At the PET-OMat-S (machine-learned potential) level, Pb3Cd3S2Se4 in P4mm shows a unit cell volume of 314.4 Å³ and a number of atoms in the cell of 12.
At the DFT-r2SCAN level, Ba2Ge in Fm-3m shows a conventional cell volume (Z = 4) of 515.5 Å³.
At the DFT-PBEsol level, HfScN2 in P4/mmm shows a unit cell volume (4 atoms) of 44.84 Å³.
At the DFT-r2SCAN level, Na4PdPtO4 in Pmmm shows a unit cell volume of 135.0 Å³, a number of atoms in the cell of 10 and a volume per atom of 13.50 Å³.
According to DFT-r2SCAN, Ta3Ru2In3 in P-62m has a volume of the conventional unit cell (Z = 1) of 145.1 Å³ and a volume per atom of 18.14 Å³.
At the DFT-r2SCAN level, MgSO4 in I-4 shows a unit-cell volume of 204.6 Å³ and a number of atoms in the cell of 12.
At the DFT-r2SCAN level, LaV2 in P6/mmm (remark: not the ground state; doubtful) shows a cell volume (Z = 1) of 62.38 Å³.
According to PBE+U, Sr4FeNbO8 in Cmmm has a unit cell volume of 407.7 Å³, a number of formula units Z of 2 and a volume per atom of 14.56 Å³.